Calculated properties

## BaSr2(AsO4)2 [R-3m], electrons
r²SCAN+SOC results
largest ratio of power factor to scattering time at 300 K: 2.7 ×10¹⁰ W/(m K² s)
largest ratio of power factor to scattering time at 600 K: 7.4 ×10¹⁰ W/(m K² s)
largest ratio of power factor to scattering time at 900 K: 13 ×10¹⁰ W/(m K² s)

## Sr$_{3}$SbN [P6$_{3}$/mmc], holes
HSE06+SOC results
largest ratio of power factor to scattering time at 300 K: 2.2 ×10¹⁰ W/(m K² s)
largest ratio of power factor to scattering time at 600 K: 7.3 ×10¹⁰ W/(m K² s)
largest ratio of power factor to scattering time at 900 K: 14 ×10¹⁰ W/(m K² s)

## Sr$_{2}$AlSiP [P2$_{1}$/m], holes
HSE06+SOC results
largest ratio of power factor to scattering time at 300 K: 5.6 ×10¹⁰ W/(m K² s)
largest ratio of power factor to scattering time at 600 K: 15 ×10¹⁰ W/(m K² s)
largest ratio of power factor to scattering time at 900 K: 24 ×10¹⁰ W/(m K² s)

## CaAu2F12 [P-4m2], holes
HSE06+SOC results
remark: The holes are so heavy that they may hop rather than move in bands, which the calculation assumes
largest ratio of power factor to scattering time at 300 K: 9.5 ×10¹⁰ W/(m K² s)
largest ratio of power factor to scattering time at 600 K: 14 ×10¹⁰ W/(m K² s)
largest ratio of power factor to scattering time at 900 K: 13 ×10¹⁰ W/(m K² s)

## CdGa$_{4}$Sb$_{4}$S [R3m], holes
r²SCAN+SOC results
remark: The undoped crystal's own electrons and holes change the coefficient by 10 μV/K or more up to 10¹⁸ per cm³ at 600 K and up to 10¹⁹ at 900 K, and the second set's often at heavier doping and lower temperature too. Those values, of which some even have their sign reversed, hang on the gap, and on giving electrons and holes the same relaxation time. r2SCAN usually makes a gap too narrow. HSE06 gives these bands a gap of 0.55 eV
(PF/τ)_max (300 K, abs(S) ≥ 100 μV/K): 2.3 ×10¹⁰ W/(m K² s)
(PF/τ)_max (600 K, abs(S) ≥ 100 μV/K): 4.1 ×10¹⁰ W/(m K² s)
(PF/τ)_max (900 K, abs(S) ≥ 100 μV/K): 15 ×10¹⁰ W/(m K² s)

## Cs$_{2}$Te$_{2}$ [Pbam], CB electrons
HSE06+SOC results
largest ratio of power factor to scattering time at 300 K: 9.2 ×10¹⁰ W/(m K² s)
largest ratio of power factor to scattering time at 600 K: 18 ×10¹⁰ W/(m K² s)
largest ratio of power factor to scattering time at 900 K: 25 ×10¹⁰ W/(m K² s)

## CdAsP [I2$_{1}$2$_{1}$2$_{1}$], holes
HSE06+SOC results
largest ratio of power factor to scattering time at 300 K: 10 ×10¹⁰ W/(m K² s)
largest ratio of power factor to scattering time at 600 K: 27 ×10¹⁰ W/(m K² s)
largest ratio of power factor to scattering time at 900 K: 44 ×10¹⁰ W/(m K² s)

## HfZr3O8 [P1], holes
r²SCAN+SOC results
largest ratio of power factor to scattering time at 300 K: 12 ×10¹⁰ W/(m K² s)
largest ratio of power factor to scattering time at 600 K: 32 ×10¹⁰ W/(m K² s)
largest ratio of power factor to scattering time at 900 K: 44 ×10¹⁰ W/(m K² s)

## LaInO$_{3}$ [P6$_{3}$/mmc], holes
r²SCAN+SOC results
largest ratio of power factor to scattering time at 300 K: 37 ×10¹⁰ W/(m K² s)
largest ratio of power factor to scattering time at 600 K: 43 ×10¹⁰ W/(m K² s)

## DySI [Pmmn], CB electrons
r²SCAN+SOC results
largest ratio of power factor to scattering time at 300 K: 28 ×10¹⁰ W/(m K² s)
largest ratio of power factor to scattering time at 600 K: 60 ×10¹⁰ W/(m K² s)
largest ratio of power factor to scattering time at 900 K: 83 ×10¹⁰ W/(m K² s)

## BaCdS2 [Pnma], holes
HSE06+SOC results
largest ratio of power factor to scattering time at 300 K: 20 ×10¹⁰ W/(m K² s)
largest ratio of power factor to scattering time at 600 K: 39 ×10¹⁰ W/(m K² s)
largest ratio of power factor to scattering time at 900 K: 49 ×10¹⁰ W/(m K² s)

## ScF$_{3}$ [P6/mmm], CB electrons
r²SCAN+SOC results
largest ratio of power factor to scattering time at 300 K: 20 ×10¹⁰ W/(m K² s)
largest ratio of power factor to scattering time at 600 K: 41 ×10¹⁰ W/(m K² s)
largest ratio of power factor to scattering time at 900 K: 54 ×10¹⁰ W/(m K² s)

## rock-salt SrO [Fm-3m], electrons
HSE06+SOC results
largest ratio of power factor to scattering time at 300 K: 11 ×10¹⁰ W/(m K² s)
largest ratio of power factor to scattering time at 600 K: 30 ×10¹⁰ W/(m K² s)
largest ratio of power factor to scattering time at 900 K: 54 ×10¹⁰ W/(m K² s)

## Cu$_{2}$ZnSiSe$_{2}$S$_{2}$ [C2], holes
r²SCAN+SOC results
(PF/τ)_max (300 K, abs(S) ≥ 100 μV/K): 15 ×10¹⁰ W/(m K² s)

## Ba$_{8}$As$_{5}$F [I-4], holes
HSE06+SOC results
largest ratio of power factor to scattering time at 300 K: 5.8 ×10¹⁰ W/(m K² s)
largest ratio of power factor to scattering time at 600 K: 13 ×10¹⁰ W/(m K² s)
largest ratio of power factor to scattering time at 900 K: 16 ×10¹⁰ W/(m K² s)

## BaSr$_{2}$O$_{3}$ [Immm], CB electrons
HSE06+SOC results
largest ratio of power factor to scattering time at 300 K: 10 ×10¹⁰ W/(m K² s)
largest ratio of power factor to scattering time at 600 K: 29 ×10¹⁰ W/(m K² s)
largest ratio of power factor to scattering time at 900 K: 50 ×10¹⁰ W/(m K² s)

## BiMg$_{2}$InO$_{6}$ [R3], holes
HSE06+SOC results
largest ratio of power factor to scattering time at 300 K: 28 ×10¹⁰ W/(m K² s)
largest ratio of power factor to scattering time at 600 K: 37 ×10¹⁰ W/(m K² s)
largest ratio of power factor to scattering time at 900 K: 37 ×10¹⁰ W/(m K² s)

## AgAuTeSe$_{3}$ [P2$_{1}$/m], holes
HSE06+SOC results
largest ratio of power factor to scattering time at 300 K: 4.9 ×10¹⁰ W/(m K² s)
largest ratio of power factor to scattering time at 600 K: 14 ×10¹⁰ W/(m K² s)
largest ratio of power factor to scattering time at 900 K: 25 ×10¹⁰ W/(m K² s)

## Be2(BO3)(OH) [Pbca], holes
r²SCAN+SOC results
largest ratio of power factor to scattering time at 300 K: 6.7 ×10¹⁰ W/(m K² s)
largest ratio of power factor to scattering time at 600 K: 11 ×10¹⁰ W/(m K² s)
largest ratio of power factor to scattering time at 900 K: 13 ×10¹⁰ W/(m K² s)

## CaMg$_{2}$WN$_{4}$ [Pmn2$_{1}$], CB electrons
HSE06+SOC results
(PF/τ)_max (300 K, abs(S) ≥ 100 μV/K): 5.6 ×10¹⁰ W/(m K² s)

## Cu$_{2}$InBSe$_{4}$ [I-4], CB electrons
r²SCAN+SOC results
largest ratio of power factor to scattering time at 300 K: 1.9 ×10¹⁰ W/(m K² s)
largest ratio of power factor to scattering time at 600 K: 7.5 ×10¹⁰ W/(m K² s)
largest ratio of power factor to scattering time at 900 K: 16 ×10¹⁰ W/(m K² s)

## CsAg(NO3)2 [C2/m], holes
r²SCAN+SOC results
remark: The holes are so heavy that they may hop rather than move in bands, which the calculation assumes
largest ratio of power factor to scattering time at 300 K: 9.5 ×10¹⁰ W/(m K² s)
largest ratio of power factor to scattering time at 600 K: 9.3 ×10¹⁰ W/(m K² s)
largest ratio of power factor to scattering time at 900 K: 8.2 ×10¹⁰ W/(m K² s)

## CuCoZrS4 [Imma], holes
r²SCAN+SOC results
remark: The undoped crystal's own electrons and holes change the coefficient by 10 μV/K or more up to 10¹⁸ per cm³ at 300 K, up to 10²⁰ at 600 K and up to 10²⁰ at 900 K, and the second set's often at heavier doping and lower temperature too. Those values, of which some even have their sign reversed, hang on the gap, and on giving electrons and holes the same relaxation time. r2SCAN usually makes a gap too narrow
largest ratio of power factor to scattering time at 300 K: 15 ×10¹⁰ W/(m K² s)
largest ratio of power factor to scattering time at 600 K: 33 ×10¹⁰ W/(m K² s)
largest ratio of power factor to scattering time at 900 K: 43 ×10¹⁰ W/(m K² s)

## Mg$_{4}$TeSe$_{2}$S [P-4m2], CB electrons
r²SCAN+SOC results
(PF/τ)_max (300 K, abs(S) ≥ 100 μV/K): 2.0 ×10¹⁰ W/(m K² s)
(PF/τ)_max (600 K, abs(S) ≥ 100 μV/K): 5.6 ×10¹⁰ W/(m K² s)

## In$_{2}$SnTe [I-42d], CB electrons
HSE06+SOC results
largest ratio of power factor to scattering time at 300 K: 0.49 ×10¹⁰ W/(m K² s)
largest ratio of power factor to scattering time at 600 K: 1.8 ×10¹⁰ W/(m K² s)
largest ratio of power factor to scattering time at 900 K: 6.3 ×10¹⁰ W/(m K² s)

## Cu$_{2}$ZnSnS$_{4}$ [I-42m], holes
r²SCAN+SOC results
remark: The undoped crystal's own electrons and holes change the coefficient by 10 μV/K or more up to 10¹⁹ per cm³ at 600 K and up to 10²⁰ at 900 K, and the second set's often at heavier doping and lower temperature too. Those values, of which some even have their sign reversed, hang on the gap, and on giving electrons and holes the same relaxation time. r2SCAN usually makes a gap too narrow. HSE06 gives these bands a gap of 1.16 eV
largest ratio of power factor to scattering time at 300 K: 14 ×10¹⁰ W/(m K² s)
largest ratio of power factor to scattering time at 600 K: 44 ×10¹⁰ W/(m K² s)
largest ratio of power factor to scattering time at 900 K: 72 ×10¹⁰ W/(m K² s)

## KLaPdO$_{3}$ [C2/m], CB electrons
r²SCAN+SOC results
remark: The undoped crystal's own electrons and holes change the coefficient by 10 μV/K or more up to 10¹⁸ per cm³ at 600 K and up to 10¹⁹ at 900 K, and the second set's often at heavier doping and lower temperature too. Those values hang on the gap, and on giving electrons and holes the same relaxation time. r2SCAN usually makes a gap too narrow. HSE06 gives these bands a gap of 2.19 eV
largest ratio of power factor to scattering time at 300 K: 18 ×10¹⁰ W/(m K² s)
largest ratio of power factor to scattering time at 600 K: 43 ×10¹⁰ W/(m K² s)
largest ratio of power factor to scattering time at 900 K: 67 ×10¹⁰ W/(m K² s)

## rock-salt BaS [Fm-3m], holes
HSE06+SOC results
largest ratio of power factor to scattering time at 300 K: 36 ×10¹⁰ W/(m K² s)
largest ratio of power factor to scattering time at 600 K: 92 ×10¹⁰ W/(m K² s)
largest ratio of power factor to scattering time at 900 K: 140 ×10¹⁰ W/(m K² s)

## SrGe$_{4}$O$_{9}$ [P321], CB electrons
HSE06+SOC results
largest ratio of power factor to scattering time at 300 K: 2.6 ×10¹⁰ W/(m K² s)
largest ratio of power factor to scattering time at 600 K: 7.0 ×10¹⁰ W/(m K² s)
largest ratio of power factor to scattering time at 900 K: 13 ×10¹⁰ W/(m K² s)

## PtSnSe$_{4}$ [P2/m], CB electrons
HSE06+SOC results
largest ratio of power factor to scattering time at 300 K: 31 ×10¹⁰ W/(m K² s)
largest ratio of power factor to scattering time at 600 K: 65 ×10¹⁰ W/(m K² s)
largest ratio of power factor to scattering time at 900 K: 92 ×10¹⁰ W/(m K² s)

## SmCsO2 [P63/mmc, no. 194], electrons in the conduction band
r²SCAN+SOC results
largest ratio of power factor to scattering time at 300 K: 11 ×10¹⁰ W/(m K² s)
largest ratio of power factor to scattering time at 600 K: 32 ×10¹⁰ W/(m K² s)
largest ratio of power factor to scattering time at 900 K: 56 ×10¹⁰ W/(m K² s)

## Ba$_{2}$AgCuS$_{2}$F$_{2}$ [P-4m2], holes
r²SCAN+SOC results
largest ratio of power factor to scattering time at 300 K: 13 ×10¹⁰ W/(m K² s)
largest ratio of power factor to scattering time at 600 K: 23 ×10¹⁰ W/(m K² s)
largest ratio of power factor to scattering time at 900 K: 29 ×10¹⁰ W/(m K² s)